| formula | space group | system | method | remark | result |
|---|---|---|---|---|---|
| AuSc2Si3 | No. 69 | - | DFT-r2SCAN | - | Sc 3d partial density of states at the Fermi level per eV per Sc atom 0.70; Au 5d partial density of states at the Fermi level per eV per Au atom 0.068; Si 3p partial density of states at the Fermi level per eV per Si atom 0.085 |
| Au3SnSb2 | I4/mmm | - | DFT-r2SCAN | - | principal EFG component V_zz at the Sn site 10.7 ×10²¹ V/m²; EFG asymmetry parameter η at the Sn site 0.00; principal EFG component V_zz at the Sb site -8.83 ×10²¹ V/m²; EFG asymmetry parameter η at the Sb site 0.00; magnitude of e²qQ/h at the Sb site 116 MHz; highest zero-field quadrupole resonance frequency of the Sb nuclei 34.8 MHz |
| Hf2PbCaO6 | No. 44 | under biaxial strain of +1% in the (100) plane | DFT-PBEsol | - | lowest zone-centre optic mode frequency (negative when imaginary) -43.45 cm^-1; orientationally averaged electronic relative permittivity ε_r,∞ 5.438; orientationally averaged refractive index in the long-wavelength limit 2.332 |
| VCr2Se4 | No. 12 | - | DFT-r2SCAN | - | ratio of bulk to shear moduli (K/G) 1.45; longitudinal wave velocity 4.75 km/s; S-wave velocity V_S 2.85 km/s; mean acoustic wave velocity 3.15 km/s; Debye characteristic temperature 348 K; amorphous limit of the lattice thermal conductivity 0.80 W m⁻¹ K⁻¹ |
| largely disordered Tl3Ir/a-ZrO2 gate stack, with 2 O/nm² at the interface | - | - | DFT-r2SCAN | a learned potential made the glass | work function of the separated electrode 4.105 eV; work per unit area to separate the interface without relaxation 1.336 J/m² |
| Sr3Mn2HfO9 | P-3m1 | - | DFT-HSE06 | - | largest unsigned sphere-projected magnetic moment among manganese sites 2.56 Bohr magnetons |
| Ga4AlSb5 | R3m | Ga on Al's site, in the growth that favours it most | r²SCAN+rVV10 with HSE06 band edges | - | formation energy ΔE_f with the Fermi level at the center of the bandgap -0.02 eV |
| SnCd2GeP4 | No. 82 | holes | r²SCAN+SOC | The undoped crystal's own electrons and holes change the coefficient by 10 μV/K or more up to 10¹⁸ per cm³ at 900 K, and the second set's often at heavier doping and lower temperature too. Those values hang on the gap, and on giving electrons and holes the same relaxation time. r2SCAN usually makes a gap too narrow. HSE06 gives these bands a gap of 1.44 eV | max. power factor/τ (Seebeck magnitude ≥ 100 μV/K, T = 300 K) 12 ×10¹⁰ W/(m K² s) |
| InFeBi2O6 | No. 146 | temp. 300 K | r²SCAN+U | - | lattice thermal conductivity (k_L) 2.9 W m⁻¹ K⁻¹; k_L (no isotope scattering) 3.0 W m⁻¹ K⁻¹; κ_lat (grain size 100 nm) 2.1 W m⁻¹ K⁻¹; phonon thermal diffusivity 1.2 mm²/s; heat capacity at constant volume (C_v) 2.55 MJ/(m³ K); heat-capacity-weighted anharmonic phonon linewidth as a percentage of frequency 5.2 |
| CoBr2 | P-3m1 | - | DFT-r2SCAN | - | elastic stiffness c33 12.5 GPa; elastic stiffness c44 3.2 GPa; elastic stiffness c66 21.4 GPa |
| La6RhAu2 | P21/c | - | DFT-r2SCAN | - | ρλ product along the least favorable axis 38.8 ×10⁻¹⁶ Ω m²; transport spin polarization P_t 5 % |
| BaSr3Ti4O12 | P4/mmm | - | DFT-PBEsol | without LO-TO splitting | highest-frequency Γ mode without LO–TO splitting 768 cm^-1 |
| Re3B in contact with Ge (111) | - | - | r²SCAN with HSE06 band edges | this method failed its lab check | E_c − E_F at the interface 0.49 eV; E_F − E_v at the interface 0.16 eV |
| Pt2Ca8Si | No. 8 | - | DFT-r2SCAN | - | Ca 3d partial density of states at the Fermi level per eV per Ca atom 0.37; Pt 5d partial density of states at the Fermi level per eV per Pt atom 0.058; Si 3p partial density of states at the Fermi level per eV per Si atom 0.41 |
| Pt2V5Ta | No. 115 | - | DFT-r2SCAN | - | shear elastic modulus 111 GPa; E-modulus 284 GPa; Poisson ratio 0.27; ρ 11.8 g cm⁻³; bulk modulus B 209 GPa; universal elastic anisotropy index 0.32 |
| Sn | No. 191 | - | DFT-r2SCAN | - | C11 89.6 GPa; C12 62.6 GPa; C13 8.4 GPa; C33 148 GPa; C44 27.8 GPa |